compound  symmetry  theory  remark  result
cubic VPb$_{3}$  Pm$\bar{3}$n  r2SCAN meta-GGA  another spin order may be lower  magnetic moment 3.30 μB per formula unit
monoclinic Sb$_{2}$TeS$_{2}$  P2$_{1}$/c  r2SCAN+rVV10  -  total spin moment per formula unit 0.00 μB
hexagonal SrO  P6$_{2}$22  r2SCAN meta-GGA  -  magnetic moment 0.00 μB/formula unit
orthorhombic Ca$_{3}$Mn$_{2}$O$_{5}$  Immm  r2SCAN meta-GGA  another spin order may be lower  magnetic moment 7.24 μB per formula unit
tetragonal Rh$_{3}$P$_{2}$  P$\bar{4}$m2  r2SCAN+rVV10  -  net moment m per formula unit 0.00 μ_B
monoclinic La$_{2}$(CN$_{2}$)$_{3}$  C2/m  r2SCAN+rVV10  -  total magnetic moment 0.00 μB per formula unit
orthorhombic AgNbO$_{3}$  Pbcm  r2SCANh  -  magnetic moment 0.00 μB per formula unit
orthorhombic TlI$_{3}$  Pmma  r2SCAN+rVV10  -  magnetic moment 0.00 μB per formula unit
monoclinic Cr$_{2}$Ru$_{3}$Ir$_{3}$  Pm  r2SCAN meta-GGA  -  magnetic moment 1.57 μB per formula unit
tetragonal Dy$_{5}$Pd$_{2}$Bi  I4/mcm  r2SCAN meta-GGA  4f moments left out  net magnetic moment 0.00 μB per formula unit
monoclinic La$_{3}$Ti$_{2}$Ge$_{4}$N$_{11}$  Pc  r2SCAN meta-GGA  -  magnetic moment 0.00 μB/formula unit
orthorhombic CsAgZrS$_{3}$  Cmcm  r2SCAN+rVV10  -  net magnetic moment 0.00 μB per formula unit